Simulation summary

PBEsol+DMFT run on Cr₃Hf₂Ta₃C₈ in P2/m, +1.5% uniaxial strain along [001] finished: electronic heat capacity coefficient γ = 75.02 mJ/(mol K²)
r²SCAN run on TlPTeO5 in P-1 finished: vibrational entropy (50 K) = 34.4 J/(mol K), vibrational entropy (100 K) = 76.0 J/(mol K), vibrational entropy (200 K) = 143.2 J/(mol K), vibrational entropy (298 K) = 195.2 J/(mol K), vibrational entropy (600 K) = 309.6 J/(mol K), vibrational entropy (1000 K) = 404.8 J/(mol K)
r²SCAN run on Ag2SO4 in I-42m finished: vibrational entropy (50 K) = 40.6 J/(mol K), vibrational entropy (100 K) = 87.5 J/(mol K), vibrational entropy (200 K) = 152.6 J/(mol K), vibrational entropy (298 K) = 199.5 J/(mol K), vibrational entropy (600 K) = 298.9 J/(mol K), vibrational entropy (1000 K) = 381.5 J/(mol K) [observed: Ag2SO4 (Fddd): standard entropy = 200.4 J/(mol K) (298 K)]
PBEsol+DMFT run on Ru₂Ni₃Ag₃ in Pmm2 finished: electronic heat capacity coefficient γ = 82.64 mJ/(mol K²)
r2SCAN, harmonic run on Sr₆ScAl(BO₃)₆ in R3̄ finished: ratio of the lowest phonon gap's upper edge to its lower (1 if there is no gap) by r2SCAN = 1.18, zero-point energy by r2SCAN = 90.9 meV per atom, vibrational entropy at 298 K by r2SCAN = 550 J/(mol K)
r²SCAN run on CaMg₈Zn₄ in I4/mmm finished: energy above hull = 1 meV/atom, cohesive energy = 1.78 eV/atom, states at Fermi level = 0.30 per eV per atom, unenhanced Sommerfeld coefficient = 9.2 mJ/(mol K²), density = 3.13 g/cm³
PBEsol+DMFT run on Ba₂CoGa in R3m, +1% uniaxial strain along [11-20], other dimensions held finished: electronic heat capacity coefficient γ = 11.916 mJ/(mol K²)
r²SCAN run on Pt2CuAl in P4/mmm finished: energy above hull = 11 meV/atom, cohesive energy = 5.46 eV/atom, states at Fermi level = 0.18 per eV per atom, unenhanced Sommerfeld coefficient = 1.68 mJ/(mol K²), density = 14.51 g/cm³, formation energy with spin-orbit coupling = -0.721 eV/atom
r²SCAN run on CaAl₂As₂ in R3̄m finished: vibrational entropy (50 K) = 11.0 J/(mol K), vibrational entropy (100 K) = 43.0 J/(mol K), vibrational entropy (200 K) = 103.0 J/(mol K), vibrational entropy (298 K) = 146.5 J/(mol K), vibrational entropy (600 K) = 229.0 J/(mol K), vibrational entropy (1000 K) = 292.0 J/(mol K)
PBEsol+DMFT run on V₂CAs₂ in R3̄m, +0.75% biaxial strain in the (0001) plane finished: electronic heat capacity coefficient γ = 9.560 mJ/(mol K²)
PBEsol+DMFT run on Fe₄Al₃Si in P4/mmm finished: electronic heat capacity coefficient γ = 34.616 mJ/(mol K²)
r2SCAN, quasi-harmonic to first order, at constant pressure, with the electrons' part, if any run on W₂Re₂Al₃ in I4/mmm finished: heat capacity at constant pressure at 300 K by r2SCAN = 160.3 J/(mol K)